Computed values

We ran r2SCAN on Ba2Ga3Ge (Fmmm) and found that its mean E_vac for a set of vacancies is 1.77 eV.

When La4PaNb10Al20 (I4/m) is calculated with r2SCAN, the mean E_vac for a set of vacancies is 1.84 eV.